First-principles data

[r2SCAN, harmonic] BaTe4O9 (C2/c): ω_upper/ω_lower of the lowest phonon gap (r2SCAN, 1 if none) = 1.03, r2SCAN ZPE = 58.5 meV per atom, r2SCAN vibrational entropy at 298 K = 358 J/(mol K)